TaAg (space group P4/mmm) by r2SCAN meta-GGA => unit cell volume 34.55 Å³, number of atoms in the cell 2
CrAsTe (space group Pca21) by HSE06 hybrid DFT => volume of the unit cell 260.2 Å³, number of formula units Z 4
TaRu2RhAl2 (space group P4mm) by WC => cell volume (6 atoms) 85.58 Å³, volume per atom 14.26 Å³
LaCo2Ge2 (space group I4/mmm) by r2SCAN meta-GGA => cell volume V 173.6 Å³, number of atoms in the cell 10, volume per atom 17.36 Å³
Sr2CaO3 (space group P-3m1) by DFT (PBEsol) => unit-cell volume (6 atoms) 94.73 Å³
Fe9Ni2Ga (space group P-3m1) by r2SCAN meta-GGA => unit cell volume (12 atoms) 142.0 Å³, volume per atom 11.83 Å³
(SeS7)2(I2) (space group P-1) by r²SCAN+D4 => unit-cell volume (18 atoms) 541.6 Å³
PbSc3N2 (space group P63/mmc) by r²SCAN+rVV10 => unit cell volume 182.5 Å³, number of formula units Z 2, volume per atom 15.21 Å³
W2Mo3 (space group R-3m) by DFT (PBEsol) => volume of the conventional unit cell (hexagonal axes, 15 atoms) 232.0 Å³
PdNiGe2 (space group Pmn21) by MACE-MPA-0 (machine-learned potential) => unit cell volume 121.2 Å³, number of formula units Z 2
PtB (space group C2/m) by DFT-LDA => volume of the unit cell 90.19 Å³, number of atoms in the cell 8
ScPtIn5 (space group P4/mmm) by r2SCAN meta-GGA => volume of the unit cell (Z = 1) 156.5 Å³
Sc4SN3 (space group Pm-3m) by DFT (PBE) => unit-cell volume 104.3 Å³, number of atoms in the cell 8
CsRbMgCrH6 (space group P3m1) by HSE06 hybrid DFT => cell volume V (10 atoms) 169.7 Å³
Ta2NbWC2 (space group P3m1) by PET-OMat-S (machine-learned potential) => unit cell volume 82.13 Å³, number of formula units Z 1, volume per atom 13.69 Å³
Fe2P-type Pt2Ge by PET-OMAD-S (machine-learned potential) => conventional cell volume (9 atoms) 136.6 Å³
Ti4Co4Cu4Ga2AlIn (space group I-42m) by DFT (PBEsol) => volume of the unit cell 413.8 Å³, number of formula units Z 2
Lu5Ge3 (space group P63/mcm) by r²SCAN+D4 => unit cell volume (16 atoms) 361.6 Å³
RbAgS3 (space group C2/c) by DFT (PBEsol) => unit cell volume 514.0 Å³, number of atoms in the cell 20
TaPt (space group P4/mmm) by MACE-MPA-0 (machine-learned potential) => unit-cell volume (2 atoms) 32.71 Å³, volume per atom 16.36 Å³
HgTlInSnI4 (space group Cm) by DFT (PBEsol) => conventional cell volume 577.2 Å³, number of formula units Z 2, volume per atom 36.07 Å³
AuGaTe2 (space group I-42d) by rev-vdW-DF2 => volume of the conventional unit cell (16 atoms) 499.8 Å³
TlCu15ZnBe7Ge8Te32 (space group P1) by HSEsol => unit cell volume (64 atoms) 1644 Å³
YScCS (space group P63mc) by PET-OMAD-S (machine-learned potential) => unit cell volume (8 atoms) 133.7 Å³